Computed values

Formula; Space group; System; Functional; Result
Be₂Ge₂As₃P; C2; dysprosium replacing germanium, in the growth environment that most promotes this defect; r²SCAN with HSE06 band edges; midgap formation energy 2.68 eV
RbNaCa₂AsSb; P4mm; -; LDA; E_f -0.80 eV atom⁻¹
CrRu₃P₂; Pmc2₁; -; r2SCAN; "number of 3d electrons per chromium atom in filled states 5.0; occupied Cr 3d band centre relative to EF -2.25 eV; number of 4d electrons per ruthenium atom in filled states 7.3; occupied Ru 4d band centre relative to EF -3.07 eV; number of 3p electrons per phosphorus atom in filled states 3.4; occupied P 3p band centre relative to EF -5.66 eV"
Ca₃V₂O₈; C2/m; -; r2SCAN; "electric field gradient (EFG) Vzz at vanadium nuclei 1.49 ×10²¹ V/m²; asymmetry parameter of the electric field gradient at V 0.29; absolute value of the nuclear quadrupole coupling constant of vanadium 1.88 MHz; maximum vanadium nuclear quadrupole resonance (NQR) frequency 0.399 MHz"
LiGaCl4; P21/c; -; r2SCAN; "absolute value of the nuclear quadrupole coupling constant of gallium 11.4 MHz; maximum gallium nuclear quadrupole resonance (NQR) frequency 6.32 MHz"
Ni₃As₂Se₂; C2/m; -; r2SCAN; volume 15.8 A^3/atom
Pd6Sn2P; P-62m; -; r2SCAN; "palladium 4d density of states at the Fermi energy per eV per palladium atom 0.12; tin 5s density of states at the Fermi energy per eV per tin atom 0.045; tin 5p density of states at the Fermi energy per eV per tin atom 0.23; phosphorus 3p density of states at the Fermi energy per eV per phosphorus atom 0.21"
C₁₂H₃₀O₂₄Sm₂; P1̄; -; r²SCAN+rVV10; "shear modulus G 9.3 GPa; Young's modulus E 24.5 GPa; transverse contraction ratio 0.31; density 2.23 g/cc; bulk modulus (K) 20.0 GPa; universal anisotropy index (5G_V/GR + KV/KR − 6) 1.4"